{"formula": "ZrTi5N6", "sg": "P4/mmm", "xc": "vdW-DF3-opt1", "unit-cell volume (12 atoms) [Å³]": 118.6}